DFT results

## rhombohedral K4CeTb3S8 (space group R-3m, no. 166)
r2SCAN+rVV10 results
net moment without the 4f moments of Tb: 1 μB per formula unit
magnetisation without the 4f moments of Tb: 0.028 T